Sn5SSe3Te in R3m, #160 / PBEsol / unit-cell edge length a 4.229 Å / cell length c 51.59 Å / calculated density 6.171 g/cm³ / average distance from each atom to its closest neighbor 2.962 Å / shortest Se–neighbor distance in the first coordination shell 2.969 Å / maximum first-shell Se–neighbour separation r_max 2.986 Å